Computed values

rev-vdW-DF2 gives NdBiO<sub>2</sub>Br<sub>2</sub> (P4mm) (remark: 4f moments left out) a total magnetic moment of 0.00 μB per formula unit.

r²SCAN+rVV10 predicts that C<sub>7</sub>H<sub>11</sub>ClCuN<sub>2</sub>O (P-1) has a magnetic moment of 0.00 μB per formula unit.

B3LYP predicts that HoIr (Pm-3m) (remark: in its own antiferromagnetic order; 4f moments left out) has a total magnetic moment per formula unit of 0.00 μB.

r²SCAN+U predicts that KCrTi<sub>2</sub>O<sub>6</sub> (C2/m) has a magnetic moment per formula unit of 0.00 μB.

r2SCAN predicts that Ba<sub>8</sub>In<sub>3</sub> (P-1) has a total spin moment of 1.00 μB/formula unit.

r2SCAN predicts that alpha-Sr<sub>2</sub>CrO<sub>4</sub> (I4/mmm) (remark: other calculations of this phase find no net moment) has a net magnetic moment of 2.00 μB/formula unit.

PBEsol predicts that NaCuV2O6 (I222) has a magnetic moment of 0.00 μB per formula unit.

r²SCAN+rVV10 gives InSiP (Imm2) a magnetic moment per formula unit of 0.00 μB.

r2SCAN predicts that HfMn<sub>2</sub>Cu<sub>3</sub> (P4/mmm) (remark: another spin order may be lower) has a magnetic moment of 0.59 μB/formula unit.

r²SCAN+U gives Mg<sub>13</sub>Ni<sub>4</sub>VO<sub>18</sub> (C2/m) a total spin moment of 0.00 μB/formula unit.

r²SCAN0 predicts that Er<sub>6</sub>MnAl<sub>5</sub>O<sub>18</sub> (P-1) (remark: 4f moments left out; the magnetic order is undecided) has a total magnetic moment of 4.00 μB per formula unit.

r²SCAN+rVV10 gives Cs6Cd6Te11 (P1) a net moment of 0.00 μB/formula unit.

r²SCAN+rVV10 gives NdPbSb<sub>3</sub> (C2/m) (remark: 4f moments left out) a net moment of 0.00 μB/formula unit.

r2SCAN predicts that Hf<sub>3</sub>Co<sub>2</sub>Ga<sub>3</sub> (Cmcm) has a magnetic moment of 0.00 μB per formula unit.

r²SCAN+U gives Na<sub>3</sub>Cr<sub>4</sub>O<sub>12</sub> (R3) a total spin moment of 3.00 μB per formula unit.

mBJ predicts that Sr<sub>2</sub>SnMnO<sub>6</sub> (P-3m1) (remark: not the ground state) has a magnetic moment of 3.0 μB per formula unit.

revPBE gives Ta2VN3 (Immm) (remark: another spin order may be lower) a total magnetic moment of 1.30 μB/formula unit.

r2SCAN gives BiPdTe (P2<sub>1</sub>3) a net moment of 0.00 μB/formula unit.

r2SCAN predicts that Pb<sub>4</sub>Cu<sub>2</sub>Se<sub>5</sub> (P-3m1) has a magnetic moment of 0.00 μB per formula unit.

revPBE predicts that B2 ZrRu (Pm-3m) has a total magnetic moment of 0.00 μB/formula unit.

rev-vdW-DF2 predicts that SnI<sub>2</sub>Cl<sub>6</sub> (Cm) has a net moment per formula unit of 0.00 μB.

r2SCAN predicts that Pd<sub>7</sub>Se<sub>4</sub> (P2<sub>1</sub>2<sub>1</sub>2) has a total spin moment of 0.00 μB per formula unit.

r²SCAN+U gives NiNbSbO<sub>6</sub> (P-42<sub>1</sub>m) a net magnetic moment of 0.00 μB/formula unit.

r2SCAN predicts that Y<sub>6</sub>FeSb<sub>2</sub> (P-62m) has a total spin moment of 0.54 μB/formula unit.